{"formula": "NaTcO5P", "sg": "Pna2_1", "xc": "r2SCAN", "volume of the conventional unit cell (Z = 4) [Å³]": 392.6}
{"formula": "stibioclaudetite (SbAsO3)", "sg": "P21/c", "xc": "r2SCAN+rVV10", "cell volume V [Å³]": 317.4, "number of atoms in the cell": 20, "volume per atom [Å³]": 15.87}
{"formula": "Fr2MoAgBr6", "sg": "Fm-3m", "xc": "HSE06", "unit cell volume (40 atoms) [Å³]": 1350, "volume per atom [Å³]": 33.74}
{"formula": "CdInI3", "sg": "Cmcm", "xc": "r2SCAN", "unit-cell volume (Z = 4) [Å³]": 747.4}
{"formula": "TaSbO5", "sg": "Cmcm", "xc": "PBE", "unit cell volume (28 atoms) [Å³]": 526.8, "volume per atom [Å³]": 18.81}
{"formula": "In2BSbAs2", "sg": "Imm2", "xc": "PBEsol", "unit cell volume [Å³]": 294.6, "number of atoms in the cell": 12, "volume per atom [Å³]": 24.55}
{"formula": "Al4As3P", "sg": "Pm-3m", "xc": "r2SCAN", "cell volume V [Å³]": 141.1, "number of formula units Z": 1}
{"formula": "MgHfAg4", "sg": "Cmmm", "xc": "HSE03", "unit cell volume (Z = 2) [Å³]": 219.3}
{"formula": "GdGe26Si26N", "sg": "R3m", "xc": "r2SCAN", "conventional cell volume (hexagonal axes) [Å³]": 3426, "number of formula units Z": 3}
{"formula": "CuSi2N3", "sg": "Cmc2_1", "xc": "r2SCAN+rVV10", "conventional cell volume (Z = 4) [Å³]": 235.7, "volume per atom [Å³]": 9.820}
{"formula": "In5PAs4", "sg": "R-3m", "xc": "GFN1-xTB (tight binding)", "volume of the conventional unit cell (hexagonal axes, 30 atoms) [Å³]": 583.9}
{"formula": "tricalcium aluminate", "sg": "R-3", "xc": "r2SCAN", "unit cell volume (hexagonal axes) [Å³]": 1356, "number of formula units Z": 9, "volume per atom [Å³]": 13.70}
{"formula": "Cu3Co2Zr3", "sg": "P-62m", "xc": "r2SCAN", "unit-cell volume [Å³]": 124.6, "number of atoms in the cell": 8}
{"formula": "wakefieldite (yttrium orthovanadate)", "xc": "PBEsol", "cell volume [Å³]": 315.6, "number of formula units Z": 4}
{"formula": "Ba2Ga2O5", "sg": "C2/m", "xc": "PET-OMAD-S (machine-learned potential)", "unit cell volume [Å³]": 268.6, "number of formula units Z": 2}
{"formula": "Zr5Sc2GeSe14", "sg": "P1", "xc": "r2SCAN", "unit cell volume (22 atoms) [Å³]": 570.5}